Calculated properties

Task: estimate the r²SCAN result for Ag2CdSiS4 [No. 31].
Answer: barrier height for polarisation switching, upper bound 231 meV atom⁻¹, polar well depth ΔE per atom (upper bound) 231 meV atom⁻¹, upper bound on the ideal switching field 56.0 MV/cm and excess energy of the non-polar reference phase over the polar crystal 231 meV atom⁻¹